DFT results

## rhombohedral C1 S3 Sc8 Te4 (R-3m)
r2SCAN meta-GGA results
shortest Sc–C bond length: 2.35 angstrom
shortest Sc–S bond length: 2.57 angstrom
shortest Sc–Te bond length: 2.92 angstrom

## tetragonal Ge4 In1 La2 Pd3 (P-4m2)
r2SCAN meta-GGA results
optical dielectric constant (real part, 633 nm): 5.0
ε_2 at 633 nm: 17

## K6InSn2 (R-3m)
r2SCAN meta-GGA results
⟨q_Bader⟩(K): 0.68 e
⟨q_Bader⟩(In): -0.75 e
⟨q_Bader⟩(Sn): -1.65 e

## monoclinic La2 Na3 Se6 Y1 (C2/m)
r2SCAN+rVV10 results
volume per atom: 27.1 Å³ per atom